Formula	Symmetry	Theory	Highest mode slope [cm-1/GPa]	Highest mode Gruneisen parameter	Least Gruneisen parameter of modes from 50 cm-1	Bulk modulus [GPa]
Co2N	Pnnm	DFT (r2SCAN)	3.9	1.34	1.24	197